Computed values

EuRbCs₂Cl₆ (R3̄m) / r2SCAN+rVV10 shifted to the HSE06 gap / refractive index at 589 nm (E ⊥ c): 1.60 / refractive index nc at 589 nm: 1.59
CuP₄S₃Br (Cmce) / r2SCAN+rVV10 shifted to the HSE06 gap / refractive index na at 589 nm: 2.53 / index of refraction for b-polarized light (589 nm): 2.75 / refractive index nc at 589 nm: 2.50
C₁₈H₂₀Cu₂I₂N₂O₄S₂ (P1̄) / r2SCAN+rVV10 shifted to the HSE06 gap / n (λ = 589 nm, E at 41° to c): 1.75 / index of refraction at 589 nm along a principal axis tilted 48° from b: 2.00 / n (λ = 589 nm, E at 53° to c): 2.01
HfGa₅Y₃O₁₄ (P321) / r2SCAN shifted to the HSE06 gap / refractive index at 589 nm (E ⊥ c): 1.89 / refractive index nc at 589 nm: 1.94
MnOF (Imma) / r2SCAN+U shifted to the HSE06 gap / refractive index na at 589 nm: 2.21 / index of refraction for b-polarized light (589 nm): 1.59 / refractive index nc at 589 nm: 1.97
C₂₈H₂₈CoN₂O₆ (P1̄) / r2SCAN+rVV10 shifted to the HSE06 gap / index of refraction at 589 nm along a principal axis tilted 28° from b: 1.59 / refractive index at 589 nm nearly parallel to a*: 1.90 / n (λ = 589 nm, E at 20° to c): 2.09
Ca₂BaTe₃ (P3̄m1) / r2SCAN+rVV10 shifted to the HSE06 gap / refractive index at 589 nm (E ⊥ c): 2.59 / refractive index nc at 589 nm: 2.62
FrScO2 (Pna21) / r2SCAN shifted to the HSE06 gap / refractive index na at 589 nm: 1.87 / index of refraction for b-polarized light (589 nm): 1.86 / refractive index nc at 589 nm: 1.87